MgSnBr4 (space group P2/m, No. 10) by r2SCAN+rVV10 => nearest-neighbour bond length d(Mg–Br) 2.70 Å, nearest-neighbour bond length d(Sn–Br) 2.97 Å
Rb2LiCmI6 (space group Fm-3m, No. 225) by r2SCAN+rVV10 => m*_DOS (electrons) 19 m_0, conduction-band effective DOS at 300 K 2e+21 per cm³, energy offset of the next same-spin conduction band 0.09 eV, effective mass of a hole (m*_h) 1.2 m_0, hole DOS effective mass 5.0 m_0, effective density of states in the valence band at 300 K 2.8e+20 per cm³
ZrAuZn2 (space group Cmcm, No. 63) by r2SCAN => C_abs/V of a small sphere in water (400–700 nm) 15 μm²/μm³, C_abs/V of a small sphere in water (700–1350 nm) 5.1 μm²/μm³
chalcopyrite LiAlTe2 by r2SCAN+rVV10 => Li-projected mean phonon frequency 304 cm⁻¹, Al-projected mean phonon frequency 285 cm⁻¹, Te-projected mean phonon frequency 96 cm⁻¹
C8H8ClN3O5Ru (space group P-1, No. 2) by r2SCAN+rVV10 => ruthenium 4d occupation number per atom 6.9, DOS-weighted average of E − E_VBM over occupied Ru 4d states -2.55 eV, carbon 2p occupation number per atom 2.5, DOS-weighted average of E − E_VBM over occupied C 2p states -5.66 eV, oxygen 2p occupation number per atom 4.4, DOS-weighted average of E − E_VBM over occupied O 2p states -5.18 eV
amorphous Ge29S53Sb18 by r2SCAN with HSE06's shift (remark: a learned potential made the glass) => refractive index (1550 nm) 3.019
Y3PdAl3Si2 (space group P-62m, No. 189) by r2SCAN => CIELAB lightness L* 76, redness (a*) 4, color parameter b* 0.00, C* value in CIELAB color space 4
Ti5Pd2NiSi8 (space group Pm, No. 6), -1% (001) biaxial strain by r2SCAN => a-axis length 6.281 Å, b 3.657 Å, cell length c 9.902 Å, crystal density 5.380 g/cm3, average nearest-neighbour interatomic distance 2.441 Å, minimum first-shell distance around Ni 2.404 Å